DFT results

* Cu5Ge2 (Cmcm, no. 63): r2SCAN bulk modulus 127 GPa
* AuInPd2 (Fm-3m, no. 225): r2SCAN (remark: elastically unstable) elastic constant (C11) 145 GPa, elastic constant (C12) 159 GPa, elastic constant (C44) 71.6 GPa
* Ag2F7Sr2 (C2/m, no. 12): r²SCAN shifted to the HSE06 gap onset of direct absorption at 10 per μm 1.36 eV
* half-Heusler GeHfPt (F-43m, no. 216): r2SCAN volume 19.2 Å³ per atom
* FeRhZr2 (Cmmm, no. 65): PBEsol+DMFT largest lasting moment of a d shell in the paramagnet 0.737 μB, largest instantaneous moment of a d shell 1.852 μB, mass enhancement of the quasiparticles 1.711
* Ca3Mn7O24Sr5Ti (Cm, no. 8): r²SCAN+U effective density of valence states at 300 K 9.6e+19 per cm³, distance to the next valence band of its spin 0.02 eV, distance to the valence top of the other spin 0.05 eV
* β-AgVO3 (Cm), holes: r²SCAN+SOC (remark: The holes are so heavy that they may hop rather than move in bands, which the calculation assumes) Seebeck coefficient at 600 K (doping 1e+18 per cm³) 795 μV/K, Seebeck coefficient at 600 K (doping 1e+19 per cm³) 597 μV/K, Seebeck coefficient at 600 K (doping 1e+20 per cm³) 398 μV/K, Seebeck coefficient at 600 K (doping 1e+21 per cm³) 196 μV/K
* AsCl6KZn (P312, no. 149): r²SCAN+SOC valence spin splitting 13 meV, conduction spin splitting 170 meV
* Al6AuLa (P4/mmm, no. 123): HSE06 (remark: doubtful: it includes the strain energy of another functional's geometry) energy of formation -0.44 eV per atom
* Ho2Si4Ti3 (P41212, no. 92): r2SCAN colour CIELAB (L*) 74, colour CIELAB (a*) -1, colour CIELAB (b*) 3, colour CIELAB (C*) 3
* glassy GaAsSe (atomic ratio Ga:As:Se = 17:48:35): r²SCAN+rVV10 (remark: a learned potential made the glass; the alloy has partly unmixed; this method failed its lab check; its conductivities tend to be low) Allen-Feldman thermal conductivity at 300 K 0.177 W/(m K), thermal diffusivity at 300 K 0.120 mm²/s
* BrCl4Cs2ITh (Cm, no. 8): SevenNet-0+D3(BJ) (machine-learned potential) highest zone-centre vibration of the computed cell 283.1 cm⁻¹, energy of mixing from Cs2ThCl4Br2 and Cs2ThCl4I2 in the C2/m structure 2.468 meV/atom
* AsBe4Na4P3 (I4mm, no. 107): r²SCAN+D4 volume 15.9 Å³ per atom
* Cs3O8PuY3 (R-3m, no. 166): r²SCAN shifted to the HSE06 gap onset of direct absorption at 1 per μm 3.37 eV, calculated onset above band gap 0.18 eV, onset of direct absorption at 10 per μm 5.92 eV, direct absorption at 589 nm 0.00 per μm, efficiency of an ideal solar cell 0.5 μm thick by direct absorption 1.3 %
* C11H11N3O6S (Cc, no. 9): r²SCAN+rVV10 mean Bader basin volume (C) 10.5 Å³, mean Bader basin volume (H) 4.7 Å³, mean Bader basin volume (O) 16.6 Å³, mean Bader basin volume (N) 12.3 Å³, mean Bader basin volume (S) 5.2 Å³
* indium gallium zinc oxide (InGaZnO4), neutral oxygen vacancy defect (VO) (on the site with bonds of Ga 1.94, In 2.21, In 2.21, In 2.23 Å), ordered crystalline, q=0: r2SCAN (remark: this method missed its lab check) formation energy (against half a free O2 molecule) 4.81 eV